First-principles data

Crystal  Symmetry  Method  Remark  Result
V2O5  C2/m  r²SCAN+SOC  -  undoped Seebeck coefficient (900 K) 238 μV/K
CdZnGe2As4  I-4  HSE06+SOC  -  undoped Seebeck coefficient (a, 600 K) -433 μV/K; undoped Seebeck coefficient (a, 900 K) -282 μV/K; undoped Seebeck coefficient (c, 600 K) -423 μV/K; undoped Seebeck coefficient (c, 900 K) -270 μV/K
Ag1 Hf1 S4 Sc1  Imma  r²SCAN+SOC  The undoped crystal's own electrons and holes change the coefficient by 10 μV/K or more up to 10¹⁸ per cm³ at 900 K, and the second set's often at heavier doping and lower temperature too. Those values hang on the gap, and on giving electrons and holes the same relaxation time. r2SCAN usually makes a gap too narrow. HSE06 gives these bands a gap of 1.55 eV  undoped Seebeck coefficient (600 K) -124 μV/K; undoped Seebeck coefficient (900 K) -72 μV/K
Ba1 In2  Imma  r²SCAN+SOC  The undoped crystal's own electrons and holes change the coefficient by 10 μV/K or more up to 10²¹ per cm³ at 300 K, up to 10²¹ at 600 K and up to 10²¹ at 900 K, and the second set's often at heavier doping and lower temperature too. Those values hang on the overlap, and on giving electrons and holes the same relaxation time. r2SCAN can close a real gap. HSE06 gives these bands no gap  undoped Seebeck coefficient (a, 300 K) -10 μV/K; undoped Seebeck coefficient (a, 600 K) -15 μV/K; undoped Seebeck coefficient (a, 900 K) -16 μV/K; undoped Seebeck coefficient (b, 300 K) 6 μV/K; undoped Seebeck coefficient (b, 600 K) 11 μV/K; undoped Seebeck coefficient (b, 900 K) 13 μV/K
Cu2CdSiSe3S  Cm  r²SCAN+SOC  The undoped crystal's own electrons and holes change the coefficient by 10 μV/K or more up to 10¹⁸ per cm³ at 900 K, and the second set's often at heavier doping and lower temperature too. Those values hang on the gap, and on giving electrons and holes the same relaxation time. r2SCAN usually makes a gap too narrow. HSE06 gives these bands a gap of 1.64 eV  undoped Seebeck coefficient (best conducting, 600 K) -476 μV/K; undoped Seebeck coefficient (best conducting, 900 K) -329 μV/K; undoped Seebeck coefficient (second, 600 K) -543 μV/K; undoped Seebeck coefficient (second, 900 K) -350 μV/K; undoped Seebeck coefficient (third, 600 K) -580 μV/K; undoped Seebeck coefficient (third, 900 K) -375 μV/K
Mg1 Si1 Sr1  Pnma  r²SCAN+SOC  The undoped crystal's own electrons and holes change the coefficient by 10 μV/K or more up to 10¹⁸ per cm³ at 300 K, up to 10¹⁹ at 600 K and up to 10²⁰ at 900 K, and the second set's often at heavier doping and lower temperature too. Those values, of which some even have their sign reversed, hang on the gap, and on giving electrons and holes the same relaxation time. r2SCAN usually makes a gap too narrow. HSE06 gives these bands a gap of 0.35 eV  undoped Seebeck coefficient (c, 300 K) 162 μV/K; undoped Seebeck coefficient (c, 600 K) 112 μV/K; undoped Seebeck coefficient (c, 900 K) 88 μV/K
chromium diphosphide (CrP2)  C2/m  HSE06+SOC  -  undoped Seebeck coefficient (best conducting, 300 K) 22 μV/K; undoped Seebeck coefficient (best conducting, 600 K) 36 μV/K; undoped Seebeck coefficient (best conducting, 900 K) 41 μV/K; undoped Seebeck coefficient (second, 300 K) 16 μV/K; undoped Seebeck coefficient (second, 600 K) 25 μV/K; undoped Seebeck coefficient (second, 900 K) 28 μV/K
Ag2HgGeTe4  I-4  r²SCAN+SOC  The undoped crystal's own electrons and holes change the coefficient by 10 μV/K or more up to 10¹⁹ per cm³ at 300 K, up to 10¹⁹ at 600 K and up to 10²⁰ at 900 K, and the second set's often at heavier doping and lower temperature too. Those values, of which some even have their sign reversed, hang on the gap, and on giving electrons and holes the same relaxation time. r2SCAN usually makes a gap too narrow. HSE06 gives these bands a gap of 0.33 eV  undoped Seebeck coefficient (300 K) -67 μV/K; undoped Seebeck coefficient (600 K) -69 μV/K; undoped Seebeck coefficient (900 K) -48 μV/K
Ba1 Bi2 Ca1 Mg1  Cmc2_1  HSE06+SOC  -  undoped Seebeck coefficient (300 K) 54 μV/K
BaAu2SiSe3S  P1  r²SCAN+SOC  The undoped crystal's own electrons and holes change the coefficient by 10 μV/K or more up to 10¹⁸ per cm³ at 900 K, and the second set's often at heavier doping and lower temperature too. Those values hang on the gap, and on giving electrons and holes the same relaxation time. r2SCAN usually makes a gap too narrow. HSE06 gives these bands a gap of 1.41 eV  undoped Seebeck coefficient (best conducting, 600 K) 49 μV/K; undoped Seebeck coefficient (best conducting, 900 K) 35 μV/K; undoped Seebeck coefficient (second, 600 K) -676 μV/K; undoped Seebeck coefficient (second, 900 K) -466 μV/K; undoped Seebeck coefficient (third, 600 K) -46 μV/K; undoped Seebeck coefficient (third, 900 K) -59 μV/K
Sr3Al2Ge4  C2/m  HSE06+SOC  -  undoped Seebeck coefficient (third, 300 K) -58 μV/K; undoped Seebeck coefficient (third, 600 K) -55 μV/K; undoped Seebeck coefficient (third, 900 K) -56 μV/K
Ag1 S3 Sr1 Y1  C2/m  HSE06+SOC  -  undoped Seebeck coefficient (900 K) -257 μV/K
magnesium germanium phosphide (MgGeP2)  P-4m2  HSE06+SOC  -  undoped Seebeck coefficient (600 K) -415 μV/K; undoped Seebeck coefficient (900 K) -282 μV/K
BaLaAgTeS2  Cmcm  HSE06+SOC  -  undoped Seebeck coefficient (a, 900 K) 164 μV/K; undoped Seebeck coefficient (b, 900 K) -1137 μV/K
3R-MoSeS  R3m  HSE06+SOC  -  undoped Seebeck coefficient (a, 900 K) -64 μV/K; undoped Seebeck coefficient (c, 900 K) -77 μV/K
Al1 C1 O1 Sc1  R-3m  r²SCAN+SOC  The undoped crystal's own electrons and holes change the coefficient by 10 μV/K or more up to 10¹⁸ per cm³ at 600 K and up to 10¹⁹ at 900 K, and the second set's often at heavier doping and lower temperature too. Those values hang on the gap, and on giving electrons and holes the same relaxation time. r2SCAN usually makes a gap too narrow. HSE06 gives these bands a gap of 1.18 eV  undoped Seebeck coefficient (c, 300 K) -1128 μV/K; undoped Seebeck coefficient (c, 600 K) -672 μV/K; undoped Seebeck coefficient (c, 900 K) -512 μV/K
Au2 F6 Pt1  P2_1/c  r²SCAN+SOC  The undoped crystal's own electrons and holes change the coefficient by 10 μV/K or more up to 10¹⁹ per cm³ at 600 K and up to 10²⁰ at 900 K, and the second set's often at heavier doping and lower temperature too. Those values hang on the gap, and on giving electrons and holes the same relaxation time. r2SCAN usually makes a gap too narrow. HSE06 gives these bands a gap of 1.52 eV  undoped Seebeck coefficient (300 K) 28 μV/K; undoped Seebeck coefficient (600 K) 29 μV/K; undoped Seebeck coefficient (900 K) 43 μV/K
Ag2 Bi1 La1 S4  P2/m  r²SCAN+SOC  The undoped crystal's own electrons and holes change the coefficient by 10 μV/K or more up to 10¹⁹ per cm³ at 900 K, and the second set's often at heavier doping and lower temperature too. Those values hang on the gap, and on giving electrons and holes the same relaxation time. r2SCAN usually makes a gap too narrow. HSE06 gives these bands a gap of 1.05 eV  undoped Seebeck coefficient (600 K) 79 μV/K; undoped Seebeck coefficient (900 K) 34 μV/K
Ag2 Al1 In1 O4  P-3m1  r²SCAN+SOC  The undoped crystal's own electrons and holes change the coefficient by 10 μV/K or more up to 10¹⁸ per cm³ at 900 K, and the second set's often at heavier doping and lower temperature too. Those values hang on the gap, and on giving electrons and holes the same relaxation time. r2SCAN usually makes a gap too narrow. HSE06 gives these bands a gap of 2.03 eV  undoped Seebeck coefficient (900 K) -350 μV/K
Ru1 Si1 Ti1  Pnma  r²SCAN+SOC  The undoped crystal's own electrons and holes change the coefficient by 10 μV/K or more up to 10²¹ per cm³ at 300 K, up to 10²¹ at 600 K and up to 10²¹ at 900 K, and the second set's often at heavier doping and lower temperature too. Those values, of which some even have their sign reversed, hang on the overlap, and on giving electrons and holes the same relaxation time. HSE06 gives these bands no gap  undoped Seebeck coefficient (a, 300 K) -57 μV/K; undoped Seebeck coefficient (a, 600 K) -85 μV/K; undoped Seebeck coefficient (a, 900 K) -76 μV/K; undoped Seebeck coefficient (b, 300 K) -10 μV/K; undoped Seebeck coefficient (b, 600 K) -8 μV/K; undoped Seebeck coefficient (b, 900 K) 10 μV/K
CdZnO2  Pmn21  HSE06+SOC  -  undoped Seebeck coefficient (900 K) -617 μV/K
S4 Sn3  R-3m  HSE06+SOC  -  undoped Seebeck coefficient (300 K) 10 μV/K; undoped Seebeck coefficient (600 K) 8 μV/K; undoped Seebeck coefficient (900 K) 7 μV/K
Au7 Rb3  Cmmm  r²SCAN+SOC  The undoped crystal's own electrons and holes change the coefficient by 10 μV/K or more up to 10²¹ per cm³ at 300 K, up to 10²¹ at 600 K and up to 10²¹ at 900 K, and the second set's often at heavier doping and lower temperature too. Those values, of which some even have their sign reversed, hang on the overlap, and on giving electrons and holes the same relaxation time. r2SCAN can close a real gap. HSE06 gives these bands no gap  undoped Seebeck coefficient (a, 300 K) -9 μV/K; undoped Seebeck coefficient (a, 600 K) -17 μV/K; undoped Seebeck coefficient (a, 900 K) -22 μV/K; undoped Seebeck coefficient (b, 300 K) 9 μV/K; undoped Seebeck coefficient (b, 600 K) 19 μV/K; undoped Seebeck coefficient (b, 900 K) 27 μV/K
As1 Ga1 S1 Zn1  R3m  r²SCAN+SOC  -  undoped Seebeck coefficient (a, 900 K) -235 μV/K; undoped Seebeck coefficient (c, 900 K) -802 μV/K
Mg1 Te2 Zn1  R3m  r²SCAN+SOC  -  undoped Seebeck coefficient (900 K) -606 μV/K
β-diplatinum silicide  -  HSE06+SOC  -  undoped Seebeck coefficient (a, 300 K) 4 μV/K; undoped Seebeck coefficient (a, 600 K) 8 μV/K; undoped Seebeck coefficient (a, 900 K) 10 μV/K; undoped Seebeck coefficient (c, 300 K) 12 μV/K; undoped Seebeck coefficient (c, 600 K) 25 μV/K; undoped Seebeck coefficient (c, 900 K) 35 μV/K
delafossite silver indium oxide  R-3m  r²SCAN+SOC  The undoped crystal's own electrons and holes change the coefficient by 10 μV/K or more up to 10¹⁸ per cm³ at 600 K and up to 10¹⁹ at 900 K, and the second set's often at heavier doping and lower temperature too. Those values, of which some even have their sign reversed, hang on the gap, and on giving electrons and holes the same relaxation time. r2SCAN usually makes a gap too narrow. HSE06 gives these bands a gap of 1.61 eV  undoped Seebeck coefficient (a, 600 K) -236 μV/K; undoped Seebeck coefficient (a, 900 K) -139 μV/K; undoped Seebeck coefficient (c, 600 K) -423 μV/K; undoped Seebeck coefficient (c, 900 K) -296 μV/K
Ca1 Cu1 S2 Se1 Y1  Cmcm  r²SCAN+SOC  -  undoped Seebeck coefficient (a, 900 K) -316 μV/K; undoped Seebeck coefficient (b, 900 K) -694 μV/K; undoped Seebeck coefficient (c, 900 K) 93 μV/K
Ge1 Te1 Zr1  P4/nmm  r²SCAN+SOC  The undoped crystal's own electrons and holes change the coefficient by 10 μV/K or more up to 10²¹ per cm³ at 300 K, up to 10²¹ at 600 K and up to 10²¹ at 900 K, and the second set's often at heavier doping and lower temperature too. Those values, of which some even have their sign reversed, hang on the overlap, and on giving electrons and holes the same relaxation time. r2SCAN can close a real gap. HSE06 gives these bands no gap  undoped Seebeck coefficient (c, 300 K) -15 μV/K; undoped Seebeck coefficient (c, 600 K) -25 μV/K; undoped Seebeck coefficient (c, 900 K) -28 μV/K
silver(III) oxide (Ag2O3)  Fdd2  r²SCAN+SOC  The undoped crystal's own electrons and holes change the coefficient by 10 μV/K or more up to 10¹⁹ per cm³ at 600 K and up to 10²⁰ at 900 K, and the second set's often at heavier doping and lower temperature too. Those values, of which some even have their sign reversed, hang on the gap, and on giving electrons and holes the same relaxation time. r2SCAN usually makes a gap too narrow. HSE06 gives these bands a gap of 1.71 eV  undoped Seebeck coefficient (600 K) -479 μV/K; undoped Seebeck coefficient (900 K) -356 μV/K
Ca2 N1 P1 Zn1  P2_1/m  HSE06+SOC  -  undoped Seebeck coefficient (900 K) 519 μV/K
Hf2 Mg3 N6 Ti1  C2/m  r²SCAN+SOC  The undoped crystal's own electrons and holes change the coefficient by 10 μV/K or more up to 10¹⁸ per cm³ at 900 K, and the second set's often at heavier doping and lower temperature too. Those values hang on the gap, and on giving electrons and holes the same relaxation time. r2SCAN usually makes a gap too narrow. HSE06 gives these bands a gap of 1.73 eV  undoped Seebeck coefficient (best conducting, 600 K) -353 μV/K; undoped Seebeck coefficient (best conducting, 900 K) -254 μV/K; undoped Seebeck coefficient (second, 600 K) -194 μV/K; undoped Seebeck coefficient (second, 900 K) -151 μV/K; undoped Seebeck coefficient (third, 600 K) -117 μV/K; undoped Seebeck coefficient (third, 900 K) -68 μV/K